Calculated properties

We ran PBE+D3 on rock-salt CoO (space group Fm-3m) (remark: D3 may have made this false) and found that its unit cell volume is 77.28 Å³, its number of atoms in the cell is 8 and its volume per atom is 9.660 Å³.
We ran PET-MAD-S 1.6 (machine-learned potential) on monoclinic Mg₆S₅Se (space group C2/m, #12) and found that its unit cell volume is 434.8 Å³, its number of atoms in the cell is 24 and its volume per atom is 18.12 Å³.
When orthorhombic potassium iodate (space group Pmn2₁, #31) is calculated with PBEsol, the unit cell volume (Z = 2) is 169.8 Å³ and the volume per atom is 16.98 Å³.
We ran MACE-MPA-0 (machine-learned potential) on tetragonal NbCoGe (space group P4/nmm, #129) and found that its conventional cell volume is 86.86 Å³, its number of formula units Z is 2 and its volume per atom is 14.48 Å³.
When trigonal Li₂ZnS₂ (space group P3m1, #156) is calculated with r2SCANh, the unit cell volume is 82.50 Å³, the number of atoms in the cell is 5 and the volume per atom is 16.50 Å³.
We ran rMS-RPBEl on cubic TiIrPdCu (space group F4̄3m, #216) and found that its volume of the conventional unit cell (16 atoms) is 223.1 Å³.
When orthorhombic ZrTaNb₂N₄ (space group Pmm2, #25) is calculated with PET-MAD-S 1.6 (machine-learned potential), the volume of the conventional unit cell (8 atoms) is 87.65 Å³ and the volume per atom is 10.96 Å³.
When L12 PtCu₃ is calculated with EAM (force field), the unit-cell volume (Z = 1) is 47.20 Å³.
We ran r2SCAN+U on rhombohedral Cs₆NpO₆ (space group R3̄, #148) and found that its cell volume V (hexagonal axes, 39 atoms) is 974.2 Å³ and its volume per atom is 24.98 Å³.
When orthorhombic HfVGa (space group Imma, #74) is calculated with HSE06, the volume of the conventional unit cell (Z = 4) is 197.7 Å³.
We ran SevenNet-l3i5 (machine-learned potential) on perovskite-type Mn4C (space group Pm-3m) and found that its cell volume V (5 atoms) is 53.35 Å³ and its volume per atom is 10.67 Å³.
We ran PBEsol on trigonal Mo₃Ir (space group P3m1, #156) and found that its cell volume V is 181.3 Å³ and its number of atoms in the cell is 12.
When tetragonal Ag₂PbCdF₈ (space group I4̄m2, #119) is calculated with r2SCAN, the volume of the unit cell (24 atoms) is 331.4 Å³ and the volume per atom is 13.81 Å³.
When Cu3AgCd2I8 (space group C2) is calculated with PET-OMat-S (machine-learned potential), the volume of the unit cell is 997.3 Å³ and the number of formula units Z is 2.
We ran r2SCAN on orthorhombic MgPtZn₂ (space group Pmmn, #59) and found that its cell volume (8 atoms) is 118.9 Å³.
When fcc iron is calculated with SevenNet-0 (machine-learned potential) (remark: not the ground state), the unit cell volume is 42.66 Å³, the number of atoms in the cell is 4 and the volume per atom is 10.67 Å³.
We ran PBE on YAlO3 (space group R-3) and found that its conventional cell volume (hexagonal axes, 30 atoms) is 345.7 Å³.
We ran r2SCAN+rVV10 on Au2SeBr6 (space group C2/c) and found that its unit cell volume (Z = 4) is 1072 Å³.
We ran r2SCAN+D3(BJ) on orthorhombic vanadium(III) oxychloride (space group Pmmn, #59) and found that its cell volume is 97.94 Å³ and its number of formula units Z is 2.
When trigonal Al₄Se₃SCl₄ (space group P3m1, #156) is calculated with rev-vdW-DF2, the unit cell volume (Z = 1) is 303.3 Å³.
We ran MACE-MPA-0 (machine-learned potential) on monoclinic La₂MnRh₄B₄ (space group C2/m, #12) and found that its unit cell volume (Z = 2) is 317.3 Å³.
We ran MACE-MPA-0 (machine-learned potential) on Mn2FeIr (space group Fm-3m) and found that its unit cell volume (Z = 4) is 208.4 Å³.
When orthorhombic RbCuZrTe₃ (space group Cmcm, #63) is calculated with r2SCAN, the unit-cell volume (Z = 4) is 749.3 Å³.
When D019 YAl3 (space group P63/mmc) is calculated with RPBE, the volume of the conventional unit cell is 161.5 Å³, the number of atoms in the cell is 8 and the volume per atom is 20.19 Å³.
We ran PBE on Heusler VCo₂Sn and found that its cell volume is 218.0 Å³ and its number of formula units Z is 4.
When monoclinic Pd₈SnPb₃ (space group Pm, #6) is calculated with PBEsol, the unit cell volume (Z = 1) is 207.3 Å³ and the volume per atom is 17.28 Å³.
We ran r2SCAN on KGaO2 (space group P63/mmc) and found that its cell volume is 96.29 Å³, its number of formula units Z is 2 and its volume per atom is 12.04 Å³.
We ran r2SCAN on tetragonal YCdSb (space group P4/nmm, #129) and found that its volume of the unit cell is 164.2 Å³ and its number of atoms in the cell is 6.
We ran PBEsol on tetragonal Pd₅PtSn₂ (space group I4/mmm, #139) and found that its unit-cell volume (16 atoms) is 251.9 Å³.
We ran PET-OMATPES (a learned potential that was trained on r2SCAN), at its own relaxed structure and not DFT's on dolomite calcium magnesium carbonate (space group R3̄, #148) and found that its cell volume V (hexagonal axes) is 319.5 Å³ and its number of atoms in the cell is 30.
When rhombohedral MgAl₂Se₂S₂ (space group R3̄m, #166) is calculated with r2SCAN+rVV10, the unit cell volume (hexagonal axes) is 470.8 Å³ and the number of formula units Z is 3.
When trigonal HgSiSbH (space group P3m1, #156) is calculated with LDA (remark: doubtful: it relaxed to a cell whose proportions differ from the given one's by over 8%), the cell volume is 94.27 Å³ and the number of atoms in the cell is 4.